When a (001)-oriented surface of TmNi4Ge (space group Cmmm, orthorhombic) (slab: large) is calculated with RPBE, the RPBE ΔE$_{ads}$(*O) is -0.93 eV.